Computed values

Crystal & Symmetry & Case & Method & Remark & Result \\
\hline
AgAcCaTe$_3$ & P2$_1$/m & vacant silver site (Va$_{Ag}$) & r2SCAN+rVV10 with HSE06 band edges & further charges may be stable & number of unpaired spins in charge state 0 1; number of unpaired spins in charge state -1 0.00 \\
spinel MgY$_2$S$_4$ & - & magnesium-on-yttrium antisite (Mg$_{Y}$) & r2SCAN with HSE06 band edges & - & number of unpaired spins in charge state +2 1; number of unpaired spins in charge state +1 0.00; number of unpaired spins in charge state 0 1; number of unpaired spins in charge state -1 0.00 \\
TiZrCa$_2$Si$_2$O$_{10}$ & P$\bar{1}$ & aluminum-on-silicon substitution (Al$_{Si}$) & r2SCAN with HSE06 band edges & - & number of unpaired spins in charge state +2 1; number of unpaired spins in charge state +1 0.00; number of unpaired spins in charge state 0 1; number of unpaired spins in charge state -1 0.00 \\
alpha-Bi2O3 & P21/c & C on O's site, site 4e at 0.28 0.2 0.21 & r2SCAN with HSE06 band edges & further charges may be stable & number of unpaired spins in charge state +4 0.00; number of unpaired spins in charge state +3 1; number of unpaired spins in charge state +2 0.00; number of unpaired spins in charge state -2 0.00 \\